compound & space group & system & method & remark & result \\
\hline
WCoP2 & P63/mmc & - & r2SCAN & - & mean linear thermal expansion at 300 K 6.5 ppm/K; mean linear thermal expansion from 300 to 1000 K 7.4 ppm/K; fully quasi harmonic thermal expansion at 300 K 6.7 ppm/K; electrons part of thermal expansion 0.1 ppm/K; mean Gruneisen parameter at 300 K 1.58; thermal pressure at 300 K 4.4 MPa/K \\
Ni$_2$IrGa & P4/mmm, tetragonal & - & r2SCAN & - & mean Bader basin volume (Ni) 10.7 Å³; mean Bader basin volume (Ir) 17.2 Å³; mean Bader basin volume (Ga) 10.3 Å³ \\
AgCu2NbSe4 & P-42m & holes & r2SCAN + spin-orbit coupling & - & Seebeck coefficient at 900 K (doping 1e+18 per cm³) 702 μV/K; Seebeck coefficient at 900 K (doping 1e+19 per cm³) 506 μV/K; Seebeck coefficient at 900 K (doping 1e+20 per cm³) 312 μV/K; Seebeck coefficient at 900 K (doping 1e+21 per cm³) 143 μV/K \\
Cs$_4$AuF & Cmcm, orthorhombic & - & r2SCAN & - & net spin moment (with spin-orbit coupling) 0.53 μB per formula unit \\
Fd-3m LuRh$_2$ (100) on an I-42m copper tungsten sulfide (001) substrate & - & - & r2SCAN+rVV10 & - & shortest distance across 2.31 Å; interface dipole -0.240 eV \\
Mo$_3$Ag & Pm-3n, cubic & - & M06-SX & - & density of states within about 0.2 eV of the Fermi level 0.475 states/eV per atom \\
TmMo6S8 & R-3 & - & r2SCAN & - & interband ε2 (0.5 eV) 7.9; interband ε2 (0.75 eV) 3.2; interband ε2 (1 eV) 2.0; interband ε2 (1.25 eV) 1.7; interband ε2 (1.5 eV) 4.1; interband ε2 (2 eV) 15 \\
Pt3Al & I4/mcm & - & r2SCAN & - & states at the Fermi level 0.48 per eV per atom \\
Ta$_2$V$_3$Ge & R-3m, rhombohedral & - & r2SCAN & - & mean Bader charge (Ta) 0.32 e; mean Bader charge (V) 0.22 e; mean Bader charge (Ge) -1.29 e \\
β-mercury sulfide & F-43m, cubic & Ir substitutional on Hg (Ir$_{Hg}$), 1 in 16 & PBEsol & doubtful: the moment doesn't fit the electron count, so bands are partly filled on this k-mesh & net spin moment of the cell 1.593 μB; largest spin moment on one atom 0.584 μB \\
C2/m niobium diarsenide (001)/I-42d zinc germanium arsenide (110) contact & - & - & r2SCAN+rVV10 with HSE06 band edges & this method failed a lab check: a barrier's change between two metals on one substrate & electron barrier 0.88 eV; hole barrier 0.14 eV \\
RbPbMoO5 & C2/c & - & r2SCAN & - & mean Bader basin volume (Rb) 26.7 Å³; mean Bader basin volume (Pb) 18.8 Å³; mean Bader basin volume (Mo) 11.6 Å³; mean Bader basin volume (O) 18.8 Å³ \\
AsP7S12 & P1 & - & r2SCAN+D3(BJ)-ATM & - & electron effective mass 1.44 m_e \\
Zr$_3$NiCuAuAl$_3$ & P-6, hexagonal & - & r2SCAN & - & computed band gap with spin-orbit coupling 0.00 eV \\
Nb$_3$Ru$_4$Ge & R-3m, rhombohedral & - & r2SCAN & - & permittivity at 633 nm (ε1) 16; permittivity at 633 nm (ε2) 36 \\
AlZr$_3$Ti$_5$WO$_{20}$ & P-1, triclinic & - & r2SCANh & - & magnetic moment 0.00 μB/atom \\